Within PBEsol, a neutral copper interstitial defect (Cu_i) in ZnHg4CdS6 (Cm) (36-atom cell, μ_i = μ_i(pure element)) (remark: doubtful) is found to have an E_f of 1.3 eV.